Crystal & Space group & Functional & D(E$_{F}$) [per eV per atom] \\
\hline
MnCuAu2 & Pmmn & DFT (r2SCAN) & 0.37 \\
AlPtSm & Pnma, no. 62 & DFT (r2SCAN) & 0.56 \\
ZnRhZr$_{2}$ & P4/mmm, no. 123 & DFT (r2SCAN) & 0.71 \\
IrMn$_{3}$Ge & P2$_{1}$3, no. 198 & DFT (r2SCAN) & 0.47 \\